Calculated properties

DFT-PBEsol gives As$_\text{O}$ (next to 2 Ti) in barium titanate (BaTiO$_3$) (#38) (substituted fraction x = 1/24) a net spin magnetic moment per cell of 1 Bohr magnetons and a maximum spin magnetic moment on a single atom of 0.363 Bohr magnetons.
DFT (r2SCAN) gives Sc$_\text{Ge}^{0}$ in Ge$_2$O$_7$ScY (#5) (33-atom simulation cell) a net spin magnetic moment per cell of 1 Bohr magnetons and a maximum spin magnetic moment on a single atom of 0.560 Bohr magnetons.